Formula & Space group & Case & Method & Remark & Result \\
\hline
orthorhombic CuPSe & #62 & - & r²SCAN + SOC & The undoped crystal's own electrons and holes change the coefficient by 10 μV/K or more up to 10²¹ per cm³ at 300 K, up to 10²¹ at 600 K and up to 10²¹ at 900 K, and the second set's often at heavier doping and lower temperature too. Those values, of which some even have their sign reversed, hang on the overlap, and on giving electrons and holes the same relaxation time. r2SCAN can close a real gap & undoped Seebeck coefficient (a, 300 K) 3 μV/K; undoped Seebeck coefficient (a, 600 K) 45 μV/K; undoped Seebeck coefficient (a, 900 K) 83 μV/K; undoped Seebeck coefficient (b, 300 K) -36 μV/K; undoped Seebeck coefficient (b, 600 K) -59 μV/K; undoped Seebeck coefficient (b, 900 K) -71 μV/K \\
rhombohedral HfWTi2C4 & #160 & - & PBEsol & - & lowest optical phonon at the zone centre (negative if imaginary) 94.02 cm⁻¹ \\
rhombohedral Ba3V2O8 & #166 & -1.5% equibiaxial strain in (0001), other strain components zero & TM & doubtful: the cell isn't fully relaxed & energy relative to the unstrained cell 4.349 meV/atom; mean in-plane stress, positive in tension -2.709 GPa \\
tetragonal Mn3Fe4 & #139 & - & r²SCAN+DMFT at 600 K with a fixed double counting, paramagnetic, from the conductivity under 0.5 eV & - & plasma energy of the conductivity under 0.5 eV by DMFT 4.86 eV \\
PaNp2O6 & Immm & - & r2SCAN & - & net moment 0.00 μB per atom \\
tetragonal Na2SrBiH & #123 & - & r²SCAN+rVV10 & - & energy above hull 24 meV/atom; cohesive energy 2.47 eV/atom; density 4.68 g/cm³; formation energy with spin-orbit coupling -0.641 eV/atom \\
tetragonal NiSnTaO6 & #102 & - & r²SCAN+U & - & density 7.49 g/cm³ \\
2H-InAs & - & ε_[0001] = +1%, uniaxial & PBEsol & - & energy relative to the unstrained cell 0.711 meV/atom; uniaxial stress, positive in tension 0.959 GPa \\
tetragonal Nb4TaMo3 & #123 & - & PBEsol & without LO-TO splitting & top optical phonon 255 cm⁻¹ \\
tetragonal Mg4MnPt5 & #123 & - & r2SCAN & - & states at the Fermi level per eV per atom of its element (Mn 3d) 0.20; states at the Fermi level per eV per atom of its element (Pt 5d) 0.12 \\
rhombohedral BGa3Al3Sb7 & #160 & - & PET-OMat-S+D3(BJ) (machine-learned potential) & - & elastic constant C44 26.13 GPa; Poisson's ratio (Hill average) 0.276; Vickers hardness (empirical estimate) 4.436 GPa; longitudinal speed of sound in a polycrystal 4.355 km/s; transverse speed of sound in a polycrystal 2.424 km/s; elastic Debye temperature 266.7 K \\
TiAgAu2 & P4/mmm & - & r2SCAN & - & resistivity times mean free path along worst axis 12.6 ×10⁻¹⁶ Ω m²; spin polarisation of current -3 % \\